With HSE06+BSE, we obtain for Bi2SO5 [Cm] (at 5 GPa) an electron–hole binding energy of the lowest direct excitonic state of 0.363 eV, a lowest optically allowed excitonic transition energy of 3.805 eV and a n_BSE(589 nm) of 2.467.